First-principles data

formula & space group & theory & maximum first-shell B–neighbour separation r$_{max}$ [Å] \\
\hline
TaNi$_{2}$B$_{4}$ & Immm & r²SCAN & 1.841 \\